DFT results

Calculations on tetragonal Zr₂TiPd₄Sb₄ in I4̄2m with DFT-HSE06 yield a unit cell volume of 484.7 Å³, a number of atoms in the cell of 22 and a volume per atom of 22.03 Å³.
With BEEF-vdW, we obtain for CaCl2-type CaBr2 in Pnnm a unit cell volume of 209.5 Å³ and a number of atoms in the cell of 6.
With DFT-PBEsol, we obtain for orthorhombic InGa₃NAs₃ in Amm2 a unit cell volume (16 atoms) of 332.4 Å³ and a volume per atom of 20.78 Å³.
Calculations on Cr3Al4 in I4/mmm with PET-OMat-S (machine-learned potential) yield a unit cell volume (14 atoms) of 190.1 Å³.
Calculations on monoclinic CaCuF₆ in C2/m with DFT-r2SCAN yield a unit cell volume (Z = 2) of 190.4 Å³.
Calculations on trigonal Al₃PAsSb in P3m1 with PET-MAD-S 1.6 (machine-learned potential) yield a unit cell volume of 145.0 Å³, a number of formula units Z of 1 and a volume per atom of 24.16 Å³.
Calculations on ZrTiS4 in R-3m with PET-OMat-S (machine-learned potential) yield a unit cell volume (hexagonal axes) of 324.8 Å³ and a number of atoms in the cell of 18.
Calculations on 1T-FeCl₂ in P3̄m1 with rev-vdW-DF2 yield a unit cell volume of 60.76 Å³ and a number of formula units Z of 1.
Calculations on rhombohedral LaHBr in R3̄m with vdW-DF3-opt2 yield a unit cell volume (hexagonal axes, Z = 6) of 428.4 Å³ and a volume per atom of 23.80 Å³.
With DFT-HSE06, we obtain for monoclinic Pb₃TiO₅ in P2₁ a unit cell volume (18 atoms) of 339.5 Å³.
Calculations on Nb3Se in Pm-3n with DFT-r2SCAN yield a unit cell volume of 135.5 Å³ and a number of formula units Z of 2.
With HSEsol, we obtain for triclinic Cd₃As₂O₈ in P1̄ a unit cell volume of 182.7 Å³ and a number of atoms in the cell of 13.
Calculations on monoclinic Ga₄TiO₈ in C2/m with r2SCANh yield a unit cell volume (Z = 2) of 287.6 Å³.
With DFT-r2SCAN, we obtain for tetragonal Ir₂Co₄AlGa₅ in I4/mmm a unit cell volume (24 atoms) of 296.9 Å³.
With DFT-r2SCAN, we obtain for hexagonal BaPdIn in P6̄2m a unit cell volume (Z = 3) of 245.3 Å³.
Calculations on tetragonal CuHgO₂ in I4₁/a with DFT-r2SCAN yield a unit cell volume (32 atoms) of 412.8 Å³ and a volume per atom of 12.90 Å³.
With PET-MAD-S 1.6 (machine-learned potential), we obtain for phenacite-type Ge₃N₄ a unit cell volume (14 atoms) of 172.3 Å³.
With DFT-r2SCAN, we obtain for Sr3Rh2Zn4 in C2/m a unit cell volume of 427.5 Å³ and a number of formula units Z of 2.
Calculations on rhombohedral CoAu₂Mo₂Te₅ in R3̄m with r2SCAN+rVV10 yield a unit cell volume (hexagonal axes, Z = 3) of 730.8 Å³.
With PET-OMat-S (machine-learned potential), we obtain for tetragonal FeCoMnNi in P4mm a unit cell volume (4 atoms) of 47.51 Å³.
With r2SCAN0, we obtain for monoclinic Sr₃Y₈MnF₃₂ in Pm a unit cell volume of 566.7 Å³, a number of atoms in the cell of 44 and a volume per atom of 12.88 Å³.
Calculations on monoclinic W₃NbS₄Te₄ in Pm with PBE+D3(BJ) yield a unit cell volume (12 atoms) of 258.7 Å³ and a volume per atom of 21.56 Å³.
With DFT-r2SCAN, we obtain for hexagonal Ta₃In₂C₂ in P6₃/mmc a unit cell volume (14 atoms) of 218.0 Å³.
Calculations on tetragonal Al₂SbP in P4̄m2 with DFT-PBE yield a unit cell volume of 100.6 Å³, a number of formula units Z of 1 and a volume per atom of 25.14 Å³.
With DFT-r2SCAN, we obtain for tetragonal RhCuZn₂ in I4/mmm a unit cell volume of 103.3 Å³ and a number of formula units Z of 2.
With DFT-r2SCAN, we obtain for Ta2Mn21C6 in Fmm2 a unit cell volume (116 atoms) of 1250 Å³.
Calculations on hexagonal ZnNb₂B₆ in P6/mmm with DFT-PBEsol yield a unit cell volume of 80.98 Å³ and a number of atoms in the cell of 9.
Calculations on orthorhombic PbO in Pnma with DFT-r2SCAN yield a unit cell volume of 160.6 Å³, a number of atoms in the cell of 8 and a volume per atom of 20.08 Å³.
Calculations on Na2ZnPH in P21/m with r2SCAN+rVV10 yield a unit cell volume of 167.1 Å³ and a number of formula units Z of 2.
Calculations on α-Sr₂CrO₄ with SevenNet-l3i5 (machine-learned potential) yield a unit cell volume of 188.1 Å³ and a number of formula units Z of 2.
With MACE-MPA-0 (machine-learned potential), we obtain for tetragonal GeSi₂N₄ in I4̄2d a unit cell volume of 290.5 Å³ and a number of atoms in the cell of 28.
With DFT (LDA), we obtain for CsCuF4 in P4/mmm a unit cell volume (6 atoms) of 88.24 Å³ and a volume per atom of 14.71 Å³.